[PET-MAD-S 1.6 (machine-learned potential)] ordered Hf₀.₅Ti₀.₅SiS₄ (I-4m2), -2.25% axial strain in the [100] direction: mean atomic volume = 20.0 A^3/atom
[r2SCAN+U+rVV10] Tl2MnAcCl8 (P-1): mean atomic volume = 27.7 A^3/atom
[SevenNet-0 (machine-learned potential)] Hf2Mo2CN3 (P4/mmm): mean atomic volume = 11.0 A^3/atom
[r2SCAN+U] Sr₂Co(SeO₃)₃ (P-1): mean atomic volume = 15.2 A^3/atom